Computed values

Within DFT (r2SCAN), tetragonal NbGa2Al (I-4m2, #119) is found to have a conventional cell volume (Z = 2) of 125.3 Å³.